First-principles data

At the r2SCAN+U and HSE06 level, MnB2O4 [C2/c] shows a highest polar longitudinal frequency of 1244 cm-1.
At the r2SCAN+rVV10 level, AsOBr [C2] shows a nearest neighbours (As–O) of 1.78 Å and a nearest neighbours (As–Br) of 2.41 Å.